Calculated properties

monoclinic Nb₂CuO₆ (C2/m) was studied in r2SCAN+U, where its max. atomic-sphere spin moment ms equals 0.73 μ_B.
Within r2SCAN+rVV10, monoclinic PaEr₂Cs₂S₆ (C2/m) is found to have a Pa site magnetic moment without 4f moments of 0.91 μ_B.